compound, space group, system, functional, remark, result
Zr₄InSnC₂, "P-6m2, #187", 119Sn Mössbauer effect, r2SCAN, -, isomer shift at Sn nuclei (CaSnO₃ or SnO₂ standard) 2.09 mm/s; quadrupole splitting (QS) at the Sn site 2.68 mm/s; Sn-site Vzz -32.3 ×10²¹ V/m²; tin electric field gradient (EFG) asymmetry parameter 0.00
Cs₃Mg₂CdCl₉, "P-3m1, #164", -, r²SCAN+rVV10 shifted to the HSE06 gap, -, refractive index n (λ → ∞) 1.75; ε_inf 3.05; refractive index n (λ = 589 nm) 1.77; optical anisotropy Δn in the long-wavelength limit 0.000; birefringence Δn at 589 nm 0.000; Abbe number 45
Be3WN4, Pmn21, -, r2SCAN, -, bulk modulus K 192 GPa
Cs₂TlCuMn₂Te₄, "P4₂/nnm, #134", -, r²SCAN+rVV10, -, E_form -0.64 eV atom⁻¹
HfO₂ (hafnium(IV) oxide), "Pca2₁, #29", substitutional La on the Hf site (LaHf), HSE06, the host may rearrange around La_Hf(+1), total spin moment for q = +1 2 μB
AlAs (aluminium arsenide), -, "Ge hopping between interstitial positions, q = +2", HSE06, -, barrier to long-range migration in three dimensions 1.66 eV
Ga3AlAsSbP2, Pmm2, -, PBEsol, -, E_form -0.30 eV atom⁻¹
Na₂AuP, "Cmcm, #63", -, r2SCAN, -, Na-site Vzz -0.85 ×10²¹ V/m²; sodium electric field gradient (EFG) asymmetry parameter 0.47; magnitude of CQ(Na) 2.14 MHz; highest pure quadrupole resonance frequency of sodium 1.11 MHz; P-site Vzz -3.11 ×10²¹ V/m²; phosphorus electric field gradient (EFG) asymmetry parameter 0.41